Computed values

- InBSb2 in R3m: LAK volume of the conventional unit cell (hexagonal axes) 333.8 Å³, number of formula units Z 3, volume per atom 27.82 Å³
- CePt$_{2}$B in P6$_{2}$22: r2SCAN volume of the conventional unit cell (Z = 3) 207.5 Å³
- CsHg2 in Imma: r2SCAN volume of the conventional unit cell (12 atoms) 459.8 Å³
- Y5GaBi2 in Pbam: r²SCAN+rVV10 volume of the conventional unit cell 454.7 Å³, number of atoms in the cell 16
- LaMnCuP$_{2}$ in I-4m2: r2SCAN volume of the conventional unit cell (Z = 2) 179.5 Å³
- IrPd2B in Pnma: r2SCAN volume of the conventional unit cell (16 atoms) 201.8 Å³
- SrPbCuO$_{3}$ in C2/c: PBEsol volume of the conventional unit cell 347.5 Å³, number of atoms in the cell 24
- La$_{2}$LuCl$_{9}$ in Cmcm: HSE06 volume of the conventional unit cell (48 atoms) 1379 Å³
- Mo$_{2}$RuCo in P4/mmm: MACE-MPA-0 (machine-learned potential) volume of the conventional unit cell (Z = 1) 55.97 Å³, volume per atom 13.99 Å³
- magnesia in P4$_{2}$/mnm: PET-OMat-S (machine-learned potential) volume of the conventional unit cell 102.2 Å³, number of atoms in the cell 8
- CaRuIrAs2 in I-4m2: HSE06 volume of the conventional unit cell 186.0 Å³, number of atoms in the cell 10, volume per atom 18.60 Å³
- Mg$_{2}$Hg$_{3}$Te$_{5}$ in I-4m2: SevenNet-l3i5 (machine-learned potential) volume of the conventional unit cell 723.3 Å³, number of atoms in the cell 20